Calculated properties

CaLaSe2 in P4/mmm, -0.75% (001) biaxial strain by HSEsol+SOC → calculated bandgap energy 0.0 eV
H2Mn3O16P4Sr2 in P21/c by r2SCAN+U → absolute value of the nuclear quadrupole coupling constant of hydrogen 0.134 MHz, highest H NQR frequency 0.105 MHz
lambda-praseodymium orthoborate, self-localized electron by r2SCAN meta-GGA → E_trap 0.69 eV, depth of the level below the bottom of the conduction band 3.31 eV, lattice distortion energy 2.62 eV, hopping activation energy Ea 0.69 eV
Al2MgO6Sn in R3 by r2SCAN meta-GGA → peak electromechanical coupling k² of the shear thickness mode 2.4 %, largest effective transverse piezoelectric coefficient of a clamped film 0.33 C/m², largest piezoelectric energy harvesting (PEH) figure of merit 1.2 GPa
C11H14BrNO2 in P-1 by HSE06 hybrid DFT → calculated bandgap energy 4.7 eV
EuTl3 in Pm-3m by r2SCAN meta-GGA → bulk modulus B0 38 GPa
Cs3Nb5O14 in P31m by r2SCAN meta-GGA → energy spacing of the two uppermost valence bands 0.02 eV
Ag4ZnGa3 in Immm by r2SCAN meta-GGA → average volume per atom 17 Å^3/atom
YbOCl (ytterbium oxide chloride) in R-3m by HSE06+D3 → average volume per atom 18 Å^3/atom
Ag3Pt in I4/mmm by HSE06 hybrid DFT → calculated bandgap energy 0.0 eV
F6LaPd in P-1 by r2SCAN meta-GGA → effective mass of holes at an angle of 9° to [110] 13 m0, effective mass of holes at an angle of 16° to [1−11] 24 m0
HgIn2Li2S5 in Cm, vacant sulfur site (VS) by the study of a defect in HSE06 (with r2SCAN's lattice and size correction) → depth of the defect donor level from the conduction band edge (HSE06 hybrid functional) 1.22 eV, ΔE between deepest V_anion level and nearest band edge (HSE06) 0.97 eV
Cu2Au2Se7 in P-1 by r2SCAN+rVV10 → average Bader charge of Cu 0.44 e, average Bader charge of Au 0.15 e, average Bader charge of Se -0.17 e
NiGe contact on ZnTe(001) by r2SCAN with HSE06 band edges (remark: this method failed a lab check: a barrier's change between two contacts on one III–V crystal; this method failed a lab check: a barrier's change between two nitrides or other such compounds on Si or Ge) → Schottky barrier Φn 1.12 eV, Schottky barrier Φp 0.84 eV
BaPr2CuO5 in P4/mbm by r2SCAN+U → principal EFG component Vzz at the Ba site -7.01 ×10²¹ V/m², EFG asymmetry parameter η at the Ba site 0.00, absolute value of the nuclear quadrupole coupling constant of barium 40.0 MHz, highest Ba NQR frequency 20.0 MHz, principal EFG component Vzz at the Cu site -1.19 ×10²¹ V/m², EFG asymmetry parameter η at the Cu site 1
LuPb2 in I4/mmm, (101) surface, 10.9 Å film by HSE06 hybrid DFT (remark: doubtful) → DOS within ~0.2 eV of EF 0.668 states/eV per atom
La2NiPt3In2 in P3m1 by r2SCAN meta-GGA → interband part of Im ε(ω) at a photon energy of 0.5 eV 91, interband part of Im ε(ω) at a photon energy of 0.75 eV 43, interband part of Im ε(ω) at a photon energy of 1 eV 24, interband part of Im ε(ω) at a photon energy of 1.25 eV 18, interband part of Im ε(ω) at a photon energy of 1.5 eV 15, interband part of Im ε(ω) at a photon energy of 2 eV 12
Na4MnTeO6 in C2 by HSE06 hybrid DFT → calculated bandgap energy 2.7 eV
PtSeTe in P3m1 by r2SCAN+SOC → calculated bandgap energy 0.0 eV
CrTi5ZrN7 in R3m by AM05 → total magnetic moment per atom 0.1 μB per atom
Co4CuNiS8 in F-43m by r2SCAN meta-GGA → elastic shear modulus 48.3 GPa, Young's modulus E 126 GPa, Poisson ratio 0.31, theoretical density 4.93 g/cm^3, bulk modulus B 109 GPa, universal anisotropy index A^U 0.04
F12LaMg3Rb2 in R-3m by HSE06 hybrid DFT → largest sphere-integrated F moment magnitude 0.15 μB
AuCNb2 in R-3m by r2SCAN meta-GGA → optical absorption per unit volume of a small spherical particle in water between 400 and 700 nm 13 μm²/μm³, optical absorption per unit volume of a small spherical particle in water between 700 and 1350 nm 5.1 μm²/μm³
OSc2YZn in P4/mmm by r2SCAN meta-GGA → CIELAB lightness L* 79, CIELAB a* 1, b* value 2, CIE 1976 a,b chroma 2
C15H7BBr4F2N2 in C2/c by r2SCAN+rVV10 → average electron effective mass 5.20 m0
tetragonal lanthanum oxide fluoride in P4/nmm by r2SCAN meta-GGA → bulk modulus B0 115 GPa
C6H4Cl4GaNSTe in P-1 by r2SCAN+rVV10 → 4p orbital population per Ga atom (occupied states) 0.9, normalized first moment of the occupied Ga 4p projected density of states about the VBM -3.38 eV, 2p orbital population per C atom (occupied states) 2.7, normalized first moment of the occupied C 2p projected density of states about the VBM -4.87 eV, 5s orbital population per Te atom (occupied states) 1.8, normalized first moment of the occupied Te 5s projected density of states about the VBM -10.19 eV
SnTaTi2 in Fm-3m by r2SCAN meta-GGA → highest magnetic moment on any atom 0.64 μB, net magnetization 0.00 T, abs((N_↑ − N_↓)/(N_↑ + N_↓)) at EF 0.00 %, magnetic energy difference ΔE = E_other − EFM (lowest-energy other order) -7 meV per magnetic atom
Co2Nd5O12 in P1 by HSE06 hybrid DFT (remark: 4f levels left out) → calculated bandgap energy 1.9 eV
Ba2MgReO6 (barium magnesium rhenium oxide) in Fm-3m, (110) face, outermost layer 2 O, subsurface Ba2MgReO2 by r2SCAN meta-GGA → displacement of surface oxygen atoms away from the middle of the slab -0.13 Å
Ga4La3Si2 in C2/m by r2SCAN meta-GGA → 5d orbital population per La atom (occupied states) 2.2, centroid of the occupied La 5d PDOS (EF = 0) -1.97 eV, 4f orbital population per La atom (occupied states) 0.1, centroid of the occupied La 4f PDOS (EF = 0) -1.82 eV, 4s orbital population per Ga atom (occupied states) 1.0, centroid of the occupied Ga 4s PDOS (EF = 0) -7.27 eV
Ni2AuGa in P4/mmm by r2SCAN meta-GGA → (ρλ)_max (worst transport axis) 32.5 ×10⁻¹⁶ Ω m²